Calculated properties

When a (100)-oriented Ga2Ag2SSe3 surface (C2, no. 5) (film thickness 16.3 Å) is calculated with rev-vdW-DF2, the VBM depth below vacuum is 6.03 eV.
We ran r²SCAN on Y3AuO6 (P-1) and found that its ΔE_hull is 0.0 meV per atom, its crystal binding energy relative to isolated atoms is 6.29 eV per atom, its density is 6.86 g/cc and its E_form (SOC) is -3.013 eV per atom.